Task: estimate the r²SCAN result for MgZnSi2P4 (I-4, no. 82).
Answer: electrons per atom (filled shells, Zn 3d) 10, band centre from the valence band top (filled shells, Zn 3d) -6.57 eV, electrons per atom (filled shells, Si 3p) 2.4, electrons per atom (filled shells, P 3p) 4.2 and band centre from the valence band top (filled shells, P 3p) -2.66 eV

Q: What does r²SCAN give for Er2Mg intermetallic (I4/mmm, no. 139)?
A: The states at the Fermi level per eV per atom of its element (Er 5d) is 0.75.

Task: estimate the r2SCAN+rVV10 result for C34H28S2 (P-1, no. 2).
Answer: energy above hull 151 meV/atom, cohesive energy 5.20 eV/atom and density 1.36 g/cm³

Task: estimate the LDA result for LuInB2O6 (R-3, no. 148).
Answer: bulk modulus 176 GPa

Task: estimate the a dielectric-dependent hybrid+SOC result for a NaTaO3/K0.5Na0.5NbO3 heterostructure on NaTaO3(001).
Answer: hole barrier from the first layer into the second -0.361 eV, calculated first layer's gap 4.481 eV and calculated second layer's gap 3.156 eV

Q: What does r2SCAN+rVV10 give for CaSc2Po4 (P2/m)?
A: The states at Fermi level with spin-orbit coupling is 0.09 per eV per atom.

Q: What does PBEsol give for In4PBiSb2 (R3m, no. 160)?
A: The formation energy is -0.03 eV/atom.

Task: estimate the PBEsol result for the cesium scandium telluride CsScTe2 (R3m, no. 160).
Answer: formation energy -1.24 eV/atom

Q: What does r2SCAN+rVV10 give for Ba3V2O8(0001) (R-3m) with a Cu(111) (Fm-3m) overlayer?
A: The shortest distance across is 3.11 Å and the interface dipole is 1.45 eV.

Q: What does PBEsol give for ordered Hf0.25Zr0.75Se2 (P1, no. 1)?
A: The calculated band gap is 0.47 eV.

Q: What does r²SCAN give for the copper cadmium tin telluride Cu2CdSnTe4 (I-42m, no. 121) (uniaxially strained by +0.8% along [001]) (remark: doubtful: the gap is so narrow that the bands may be crossed or inverted)?
A: The calculated band gap is 0.14 eV.

Q: What does MACE-MPA-0 (machine-learned potential) give for oxygen replacing nitrogen (ON) (next to 4 Ga) in ordered In0.6Ga0.4N (I-4m2, no. 119) (1 out of 25)?
A: The substitution energy is -2.33 eV.

Q: What does r²SCAN give for CaRuBN (P4/nmm, no. 129)?
A: The width of hyperbolic range is 1.78 eV and the mean interband ε2 from 800 to 2500 nm is 19.

Q: What does r2SCAN+rVV10 with HSE06 band edges give for phosphorus replacing silicon (PSi) in orthorhombic SiS2?
A: The emission width at 300 K (hole capture at charge 0) is 0.53 eV.

Task: estimate the PBEsol result for the copper mercury gallium sulfide CuHg2GaS4 (I-4, no. 82).
Answer: lowest optical phonon at the zone centre (negative if imaginary) 36.96 cm⁻¹

Task: estimate the r²SCAN result for the calcium silver rhodium oxide Ca2AgRh3O8 (R3m, no. 160).
Answer: vibrational free energy (50 K) 65 meV/atom, vibrational free energy (100 K) 63 meV/atom, vibrational free energy (200 K) 54 meV/atom, vibrational free energy (298 K) 38 meV/atom, vibrational free energy (600 K) -48 meV/atom and vibrational free energy (1000 K) -218 meV/atom

Task: estimate the r²SCAN result for Zr2AuGa3 intermetallic (R-3m, no. 166) (biaxially strained by -1.2% in the (11-20) plane).
Answer: density of states within about 0.2 eV of the Fermi level 0.477 states/eV per atom, energy relative to the unstrained cell 4.480 meV/atom and mean in-plane stress, positive in tension -3.441 GPa

Task: estimate the optPBE-vdW result for a neutral zinc-site vacancy (VZn) (5-fold site) in calcium zinc gallium germanide Ca2Zn3GaGe4 (P-4m2, no. 115) (30 atoms per supercell).
Answer: density of states within about 0.4 eV of the Fermi level 0.288 states/eV per atom

Task: estimate the r²SCAN result for Ni4Au intermetallic (Immm, no. 71).
Answer: calculated band gap 0.00 eV

Task: estimate the r²SCAN result for Y6BiSe3S2 (C2/m, no. 12).
Answer: interband ε2 (3 eV) 4.5 and interband ε2 (5 eV) 7.3

Task: estimate the HSE06 result for the (110) surface of SrTa2O6 (C2/m) (ending in O over O and Ta, from the bulk band edges).
Answer: surface ionization energy 7.98 eV

Q: What does PBEsol+DMFT give for MnIrCoSn (F-43m) (+2% uniaxial strain along [110], other dimensions held)?
A: The largest lasting moment of a d shell in the paramagnet is 3.735 μB and the largest instantaneous moment of a d shell is 3.863 μB.

Task: estimate the HSE06+SOC result for In0.125Ga0.875N/In0.125Al0.125Ga0.75N on GaN(0001) (remark: this method failed a lab check: barrier for holes).
Answer: hole barrier from the first layer into the second 0.0384 eV

Q: What does r2SCAN+rVV10 give for SrYAgSe3 (Cmcm)?
A: The elastic constant (C11) is 109 GPa, the elastic constant (C12) is 36.0 GPa, the elastic constant (C13) is 28.2 GPa, the elastic constant (C22) is 81.6 GPa, the elastic constant (C23) is 29.8 GPa and the elastic constant (C33) is 92.4 GPa.